Computed values

cubic Np3Se4 (No. 220); r2SCAN; theoretical energy gap for the semiconducting spin direction 2.61 eV
orthorhombic Cu4OF5 (No. 31); r2SCAN; theoretical energy gap for the semiconducting spin direction 2.47 eV